First-principles data

Ni3P-type Ta₃Ge(101) surface, Ge-terminated, with Ge, Ta and Ta beneath / r2SCAN / work function Φ: 4.6 eV
Ba₄SnTe₅ [I4] / r2SCAN+rVV10 / E_hull: 34 meV per atom / cohesive energy Ec: 4.20 eV per atom / ρ: 5.23 g/cm³ / formation enthalpy with spin-orbit coupling: -1.706 eV per atom
MnRuRhSi [F-43m] / r2SCAN / small-sphere absorption in water over the 400–700 nm range: 11 μm²/μm³ / small-sphere absorption in water over the 700–1350 nm range: 4.2 μm²/μm³
BaSrSc₂Te₆ [Cm] / PBEsol / mean atomic volume: 36 Å³/atom
ScH2Br [R-3m] / r2SCAN+rVV10 shifted to the HSE06 gap / computed absorption onset energy minus bandgap: 0.21 eV / direct optical absorption onset E_onset at 10 μm⁻¹: 1.15 eV / direct absorption coefficient at 589 nm: 11 per μm / maximum theoretical PV efficiency for a 0.5-micrometer-thick absorber (direct absorption only): 24.2 %
TiGeO₄(110) surface [Cmmm], O-terminated, with Ti beneath, from the bulk band edges / HSE06 / surface electron affinity: 6.0 eV
LuTe3 [Cmcm] / r2SCAN+rVV10 / electronic density of states at the Fermi level N(EF): 0.20 per eV per atom
hexagonal La2O3 [P-3m1], Y on La's site next to interstitial H / r2SCAN / (+1/−1) transition level above the valence band: 2.62 eV
VS₂Br₂ [P1̄] / r2SCAN+rVV10 / n(V 3d) per atom summed over filled states: 3.7 / DOS-weighted average of E − E_VBM over occupied V 3d states: -1.92 eV / n(S 3p) per atom summed over filled states: 4.1 / n(Br 4p) per atom summed over filled states: 5.4 / DOS-weighted average of E − E_VBM over occupied Br 4p states: -2.45 eV
BiSc₃S₆ [P2₁/m], at 300 K / r2SCAN / lattice thermal conductivity: 1.6 W/m·K / isotopically pure κph: 1.6 W/m·K / lattice thermal conductivity at a crystallite size of 100 nm: 1.4 W/m·K / lattice thermal diffusivity (D_lat): 0.89 mm²/s / ρc_v: 1.80 MJ/(m³ K) / Cv-weighted anharmonic phonon linewidth as % of frequency: 3.1
La₂CoAl₄Ge₂ [I4/mmm] / r2SCAN / Co NQCC (absolute value): 9.52 MHz / highest Co NQR frequency: 2.04 MHz / zz component of the Al electric-field-gradient tensor in its principal axis system: 3.81 ×10²¹ V/m² / asymmetry parameter of the electric field gradient at Al: 0.75 / Al NQCC (absolute value): 13.5 MHz / highest Al NQR frequency: 3.72 MHz
WMoTe₄ [P6̄m2] / r2SCAN+rVV10 / root mean square atomic displacement (W, ∥ c, 298 K): 0.069 Å / root-mean-square displacement of tungsten perpendicular to the c axis at 298 K: 0.079 Å / root mean square atomic displacement (Mo, ∥ c, 298 K): 0.071 Å / root-mean-square displacement of molybdenum perpendicular to the c axis at 298 K: 0.077 Å / root mean square atomic displacement (Te, ∥ c, 298 K): 0.076 Å / root-mean-square displacement of tellurium perpendicular to the c axis at 298 K: 0.082 Å
Al2WO6 [P-31m], (11-20) surface, 7.2 Å film / LDA (remark: doubtful: the cell's symmetry or starting geometry may have kept it from a lower structure) / VBM depth below vacuum: 7.4 eV
Ba2ZnSi3 [Fmmm] / r2SCAN / ρ: 4.55 g/cm³ / E_compound − E_competing phases: -17 meV per atom / cohesive energy Ec: 3.76 eV per atom / N(EF): 0.49 per eV per atom
CaB₁₂H₁₂ (calcium dodecahydro-closo-dodecaborate) [C2/c], hydrogen monovacancy, site 8f at 0.23 0.46 0.4 / r2SCAN with HSE06 band edges (remark: further charges may be stable) / no. of unpaired e⁻ (charge +1): 0.00 / no. of unpaired e⁻ (charge 0): 1 / no. of unpaired e⁻ (charge -1): 0.00
Mg₃Pd₃In₂ [Immm] / r2SCAN / small-sphere absorption in water over the 400–700 nm range: 19 μm²/μm³ / small-sphere absorption in water over the 700–1350 nm range: 3.1 μm²/μm³
A15 Cr₃Pt [Pm3̄n] / HSE06 (remark: without LO-TO splitting) / ω_max(Γ): 226 cm^-1
Ag2InBi3 [Amm2] / PBEsol / E_f: 0.1 eV per atom
In₂Se₂S [I4₁md] / r2SCAN+rVV10 / upper limit of the phonon spectrum: 360 cm^-1 / highest Γ-point LO phonon wavenumber: 359 cm^-1 / mean phonon frequency: 149 cm^-1 / Debye temperature ΘD based on the mean phonon frequency ⟨ω⟩: 286 K / max. phononic bandgap width: 79 cm^-1 / zero-point energy (ZPE): 27.7 meV per atom
YMnAl2 [Cmcm] / r2SCAN / K0: 79 GPa
La5Sb [Cmmm] / r2SCAN / net magnetization: 0.013 T / spin polarization at EF: -9 %
RbHgInF6 [P312] / r2SCAN / lowest zone-centre optic mode frequency (negative when imaginary): 42.03 cm^-1 / ε∞ (isotropic average): 2.119 / static refractive index n(0) averaged over directions: 1.456 / birefringence (ne − no): -0.093
YMgInS₄ [Imma] / r2SCAN / K0: 71 GPa
amorphous Si₀.₆₅Al₀.₂₃Ca₀.₁₂OxNy (N/(N+O) = 0.36) / r2SCAN with HSE06's shift (remark: a learned potential made the glass) / computed Tauc-plot optical bandgap: 5.348 eV / refractive index (633 nm): 1.739